First-principles data

crystal  symmetry  functional  hull distance [meV/atom]  atomisation energy per atom [eV per atom]  electronic DOS g(EF) [per eV per atom]  γ_band [mJ/(mol K²)]  mass density [g/cm^3]  SOC-corrected formation energy [eV per atom]
YMg14Sb  Amm2  r2SCAN meta-GGA  102  1.99  0.39  14.7  2.46  -0.073